Calculated properties

Calculations on aluminum phosphate (I4₁/amd) with r2SCAN meta-GGA yield a conventional cell volume of 211.9 Å³, a number of atoms in the cell of 24 and a volume per atom of 8.830 Å³.

With HSE06 hybrid DFT, we obtain for MnIn (P4/mmm) (remark: doubtful) a conventional cell volume (2 atoms) of 40.65 Å³.

With r2SCAN+U, we obtain for Sc₃CrO₆ (R3̄) a conventional cell volume (hexagonal axes) of 681.6 Å³ and a number of formula units Z of 6.

Calculations on CaCo2O4 (Pnma) with r2SCAN meta-GGA yield a conventional cell volume of 260.4 Å³, a number of formula units Z of 4 and a volume per atom of 9.300 Å³.

Calculations on Ag3SeO4F (P-43m) with GGA-PBEsol yield a conventional cell volume of 129.9 Å³ and a number of formula units Z of 1.

With LAK, we obtain for ScAlN2 (P3m1) a conventional cell volume (4 atoms) of 50.55 Å³.

With r2SCAN+rVV10, we obtain for Mg₂CdBr₆ (P3̄1m) a conventional cell volume (Z = 1) of 245.7 Å³ and a volume per atom of 27.30 Å³.

Calculations on La₁₁Ni₈Sb₁₁ (C2) with r2SCAN+rVV10 yield a conventional cell volume (Z = 2) of 1542 Å³.

Calculations on TiNb₅W₂Co₄ (I4/mmm) with GGA-PBEsol yield a conventional cell volume (Z = 2) of 350.9 Å³ and a volume per atom of 14.62 Å³.

With r2SCAN+rVV10, we obtain for ZrWSe₄ (P6₃/mmc) a conventional cell volume (12 atoms) of 298.4 Å³ and a volume per atom of 24.87 Å³.

With GGA-PBE, we obtain for ZrCd (P4/nmm) a conventional cell volume of 88.87 Å³ and a number of formula units Z of 2.

Calculations on La₂MnTiS₆ (Fm3̄m) with r2SCAN meta-GGA (remark: doubtful) yield a conventional cell volume (Z = 4) of 846.9 Å³.

With GGA-PBEsol, we obtain for MgLu₂TiO₆ (P2₁/c) a conventional cell volume of 217.0 Å³ and a number of atoms in the cell of 20.

Calculations on NaLi₂FeO₃ (P4₂/mnm) with PBE+U yield a conventional cell volume (Z = 4) of 326.2 Å³ and a volume per atom of 11.65 Å³.

Calculations on Au₂B (P6₃/mmc) with optPBE-vdW yield a conventional cell volume of 89.75 Å³ and a number of formula units Z of 2.

Calculations on PdAuIn₂ (P3̄m1) with r2SCAN+rVV10 yield a conventional cell volume (4 atoms) of 83.68 Å³.

With DFT-LDA, we obtain for In₂AlN₃ (Imm2) a conventional cell volume (12 atoms) of 160.9 Å³.

Calculations on germanium dioxide (Ibam) with GGA-PBEsol yield a conventional cell volume (36 atoms) of 540.8 Å³.

Calculations on ScTi₂Ir₉ (P4/mmm) with r2SCAN meta-GGA yield a conventional cell volume of 174.4 Å³ and a number of formula units Z of 1.

Calculations on ZrTaN₂ (P3̄m1) with GGA-PBEsol yield a conventional cell volume (4 atoms) of 45.56 Å³.

Calculations on In₃GaO₆ (R3) with PBE+D3(BJ) yield a conventional cell volume (hexagonal axes) of 369.4 Å³ and a number of formula units Z of 3.

With DFT-LDA, we obtain for KInC₂O₆ (R3̄) a conventional cell volume (hexagonal axes) of 378.5 Å³ and a number of atoms in the cell of 30.

Calculations on GaAlSb₂ (P4̄m2) with rSCAN yield a conventional cell volume of 116.2 Å³ and a number of formula units Z of 1.

Calculations on Cd₄S₂SeTe (I4̄) with GGA-PBEsol yield a conventional cell volume of 444.4 Å³, a number of formula units Z of 2 and a volume per atom of 27.78 Å³.